{"formula": "PdCuGa2", "sg": "Fm-3m", "xc": "r2SCAN meta-GGA", "unit cell volume (Z = 4) [Å³]": 223.6}